Calculated properties

Task: estimate the r2SCAN result for FeAs4 in C2221.
Answer: distance to the next valence band 0.27 eV